PET-OMat-S (machine-learned potential) run on Cd3Hg2STe4 (space group R3m) finished: volume of the conventional unit cell (hexagonal axes) = 1034 Å³, number of atoms in the cell = 30, volume per atom = 34.45 Å³
HSE06+D3(BJ) run on rhombohedral Sc₂SiGeSe₆ (space group R3) finished: unit cell volume (hexagonal axes) = 695.2 Å³, number of formula units Z = 3, volume per atom = 23.17 Å³